TiSi5C5Sn (Pm, monoclinic) / GGA-PBEsol / density 3.764 g/cm³ / mean distance to the nearest neighbour 1.902 Å / lattice constant a 5.317 Å / lattice constant b 3.081 Å / lattice constant c 9.907 Å / β of the conventional cell 94.06 °
monoclinic strontium chromate(001) slab, film 3.4 angstroms in thickness / GGA-PBE (remark: doubtful: it includes the strain energy of another functional's geometry) / surface energy 0.27 J/m2
CdTe–40% ZnTe solid solution with 10^18 cm⁻³ Li doping, grown at 1000 °C (anion share 1) / HSE (33% exact exchange) defect energies in mass action / log10 of the holes per cm³ 18.12 / log10 of the solubility per cm³ 20.91 / supersaturation -0.865 eV
TlTiCl3 (P-1, triclinic) / r2SCAN+U / formation energy -1.61 eV/atom
RbNaFe2O4 (Pc, monoclinic) / GGA-PBE / density 3.55 g/cm³ / cohesive energy 4.51 eV/atom
face-centered cubic lanthanum / GGA-PBEsol / density of states within about 0.2 eV of the Fermi level 1.766 states/eV per atom / mean Fermi velocity 4.535 10⁵ m/s / shear modulus (Hill average) 17.41 GPa / Young's modulus (Hill average) 42.87 GPa / elastic constant C11 42.62 GPa / elastic constant C12 18.53 GPa; vs lab value: C11 34.5 GPa (fcc, single crystal, 298 K, metastable fcc phase), C12 20.4 GPa (fcc, single crystal, 298 K, metastable fcc phase); La (dhcp, P63/mmc): shear modulus 14.3 GPa (300 K); La (α, P63/mmc): Young's modulus 39.2 GPa
ThOCl (R-3m, rhombohedral) / r2SCAN+rVV10 / density 7.18 g/cm³ / energy above competing phases 36 meV/atom / cohesive energy 6.69 eV/atom
TaVC (P3m1) / r²SCAN / elastic constant C13 130.1 GPa / elastic constant C33 480.2 GPa / elastic constant C44 95.76 GPa / Drude plasma energy (mean over directions) 2.965 eV / Drude plasma energy (in the basal plane) 2.866 eV / Drude plasma energy (along c) 3.154 eV